Calculated properties

At the r2SCAN+rVV10 level, Cu4SrP2 (space group R-3m, No. 166) shows a magnetic moment of 0.00 μB per formula unit.

At the r2SCAN+rVV10 level, NaC2H3N4·2H2O (space group P-1) shows a net moment of 0.00 μB/formula unit.

At the r2SCAN meta-GGA level, MgBaKF5 (space group P4/nmm, No. 129) shows a total magnetic moment of 0.00 μB per formula unit.

At the r2SCAN+rVV10 level, CuYOS (space group P4/nmm, No. 129) shows a total spin moment of 0.00 μB/formula unit.

According to r2SCAN+rVV10, K2BeSnTe4 (space group I-42m) has a net magnetisation of 0.00 μB per formula unit.

At the HSE06 hybrid DFT level, garnet-type In2Ca3Si3O12 shows a total spin moment per formula unit of 0.00 μB.

According to r2SCAN meta-GGA, SrTeF6 (space group Fdd2, No. 43) has a net moment per formula unit of 0.00 μB.

According to HSE06 hybrid DFT, GaLi3Cs2O4 (space group Ibam, No. 72) has a total spin moment of 0.00 μB/formula unit.